Calculated properties

Compound; Symmetry; System; Functional; μ_e in the photodiode [cm2/V·s]; Hole drift mobility in the photodiode [cm2/V·s]
LiGaO2; P41212; wavelength: 193, thickness: 1200, diameter: 40, bias: 3, gap: G0W0, bands: semilocal; AMSET (on r2SCAN's bands); 153.6; 8.6